First-principles data

compound & space group & functional & energy above the ground-state hull [meV atom⁻¹] & cohesive energy [eV atom⁻¹] & DOS at the Fermi level [per eV per atom] & bare Sommerfeld coefficient [mJ/(mol K²)] & ρ [g cm⁻³] & ΔE$_{f}$ with SOC [eV atom⁻¹] \\
\hline
Cu$_{4}$Pt$_{5}$Pd & P4/mmm, no. 123 & DFT-r2SCAN & 30 & 4.94 & 1.06 & 25.1 & 16.08 & -0.120 \\